When a Ti₂NbSi₆(001) slab [C222] (19.7 Å thin film) is calculated with BEEF-vdW (remark: doubtful: it includes the strain energy of another functional's geometry), the surface energy per unit area is 2.1 J/m^2.